DFT results

| Crystal | Symmetry | Method | Remark | Result |
|---|---|---|---|---|
| Ga0.2Ge0.14Si0.16S0.5 glass | - | r²SCAN+rVV10 | a learned potential made the glass | electronic dielectric constant 7.31; static dielectric constant κ 11.7 |
| monoclinic Ba3Cu4Al2 | C2/m, no. 12 | DFT (r2SCAN) | - | ΔE_f -0.2 eV atom⁻¹ |
| tetragonal SrAg2BS4 | I-42m, no. 121 | DFT (r2SCAN) | - | 4d-projected local density of states at the Fermi level per eV per silver atom 0.35; 4d-projected local density of states at the Fermi level per eV per strontium atom 0.061; 2p-projected local density of states at the Fermi level per eV per boron atom 0.039; 3p-projected local density of states at the Fermi level per eV per sulfur atom 0.52 |
| hexagonal NiNb3S6 | P6322, no. 182 | DFT (r2SCAN) | - | total magnetic moment per atom 0.0 μB/atom |
| orthorhombic Ba3In2TeO9 | Immm, no. 71 | DFT (r2SCAN) | - | shortest Te–O bond length 1.93 Å; shortest In–O bond length 2.01 Å; shortest Ba–O bond length 2.83 Å |
| C11H9NO4 | P21 | r²SCAN+rVV10 | - | C46 2.4 GPa |
| orthorhombic FeSeS | Pmn21, no. 31 | DFT (r2SCAN) | - | shear modulus G 116 GPa; Young's modulus E 271 GPa; Poisson ratio (ν) 0.17; ρ_calc 6.18 g cm⁻³; B 138 GPa; universal anisotropy 0.22 |
| P63/mmc Ta3AlC2(0001) on R-3m Sb2Te3(0001) | - | r²SCAN+rVV10 | this method failed a lab check: work of separation | W_sep 1.82 J/m2 |
| tetragonal Mg2PbSiBi4 | I-4, no. 82 | HISS | - | mean density of states in a window of roughly ±0.2 eV centred on E_F 0.014 states/eV per atom |
| Ti4In3Ga | P4/mmm | DFT (r2SCAN) | - | d(log moment)/d(log volume) 2.74; B 103 GPa |
| hexagonal C(0001) on a cubic Cs2PbCl6(111) substrate | - | r²SCAN+rVV10 with HSE06 band edges | this method failed a lab check: a barrier's change between two metals on one substrate | electron injection barrier 0.142 eV; hole injection barrier 2.28 eV |
| tetragonal TiCuSi2 | P4/nmm, no. 129 | DFT (r2SCAN) | - | mean Bader atomic volume of titanium 9.9 Å^3; mean Bader atomic volume of copper 12.1 Å^3; mean Bader atomic volume of silicon 16.2 Å^3 |
| tetragonal ScAu2Zn | P4/mmm, no. 123 | DFT (r2SCAN) | - | ΔE_f -0.6 eV atom⁻¹ |
| orthorhombic La7Sn3N2 | Cmmm, no. 65 | DFT (r2SCAN) | - | ε′(633 nm) 3.1; ε_2 at 633 nm 16 |
| tetragonal Sr2Ag2Sn | P4/mbm, no. 127 | DFT (r2SCAN) | - | absorption cross section per unit volume of a small sphere in water from 400 to 700 nm 27 μm²/μm³; absorption cross section per unit volume of a small sphere in water from 700 to 1350 nm 7.6 μm²/μm³ |
| hexagonal Mg2SbN | P63/mmc, no. 194 | DFT (r2SCAN) | - | bare Drude plasma energy 6.47 eV; lowest principal unscreened plasma frequency 0.11 eV; energy of the lowest plasmon mode 16.65 eV; onset of interband transitions 0.91 eV; solar absorptance of an opaque sample 42 % |